First-principles data

tetragonal Ca$_{2}$LaAgF$_{8}$ in I4/mmm, tetragonal was studied in r2SCAN, where its lattice thermal conductivity in its best direction at 300 K by the Boltzmann equation in r2SCAN equals 2.90 W/(m K).
cubic Laves phase cerium dialuminide was studied in r2SCAN, where its colour CIELAB (L*) equals 80, its colour CIELAB (a*) equals -3, its colour CIELAB (b*) equals 1 and its colour CIELAB (C*) equals 3.
Within HSE06, CaFe2Br8 in C2/m is found to have a calculated band gap of 2.92 eV.
The (100) surface of CoPt8 in I4/mmm (16.5 Å film) was studied in HSE06 (remark: doubtful), where its work function equals 5.08 eV.
Within r²SCAN+rVV10, NiN2Se2 in C2/m is found to have a hole mass (along b) of 0.46 m_e and a hole mass (along a) of 0.61 m_e.
Within r²SCAN with HSE06 band edges, interstitial Ni in rhombohedral BaTiO3 in R3m (remark: further charges may be stable) is found to have a unpaired electrons (charge +4) of 2, a unpaired electrons (charge +3) of 1, a unpaired electrons (charge +2) of 0.00 and a unpaired electrons (charge +1) of 1.
The 119Sn Mössbauer spectrum of SrCa2SnSe4 in P2/m was studied in r²SCAN+rVV10, where its isomer shift against CaSnO3 or SnO2 (Sn) equals 4.01 mm/s, its quadrupole splitting (Sn) equals -0.03 mm/s, its field gradient Vzz (Sn) equals 0.31 ×10²¹ V/m² and its field gradient's asymmetry (Sn) equals 0.37.
rhombohedral YNi$_{2}$Ga in R$\bar{3}$m, rhombohedral was studied in HSE06, where its bulk modulus equals 99 GPa.
Si in dilute solid solution in tetragonal MnCo$_{2}$Ga$_{4}$ in P4/mmm, tetragonal was studied in r2SCAN (remark: it replaces Ga; with a chemical potential of -0.15 eV for the replaced atom), where its heat of solution from its element equals -0.27 eV.
Within r2SCAN, hexagonal SrMn$_{3}$Ge$_{2}$ in P6$_{3}$/mmc, hexagonal is found to have a magnetisation of 0.34 T and a spin polarisation at Fermi level of 4 %.
Within r²SCAN shifted to the HSE06 gap, orthorhombic BaCuF$_{5}$ in Immm, orthorhombic is found to have a refractive index at long wavelengths of 1.69, an electronic permittivity of 2.87, a refractive index at 589 nm of 1.74, a birefringence at long wavelengths of 0.297, a birefringence at 589 nm of 0.355 and an onset of direct absorption at 1 per μm of 3.74 eV.
tetragonal NiIr$_{3}$ in I4/mmm, tetragonal was studied in r²SCAN+rVV10, where its shear modulus equals 181 GPa and its Young's modulus equals 462 GPa.